Simulation summary

r2SCAN gives orthorhombic NiPTe (Pmn2₁, No. 31) a field gradient Vzz (Te) of -20.8 ×10²¹ V/m² and a field gradient's asymmetry (Te) of 0.63. r2SCAN+rVV10 gives monoclinic Rb₂AgU₂S₆ (C2/m, No. 12) a field gradient Vzz (Rb) of -5.95 ×10²¹ V/m², a field gradient's asymmetry (Rb) of 0.42, a quadrupole coupling size (Rb) of 19.2 MHz, a highest NQR line (Rb) of 9.88 MHz, a field gradient Vzz (Ag) of 3.26 ×10²¹ V/m² and a field gradient's asymmetry (Ag) of 0.71.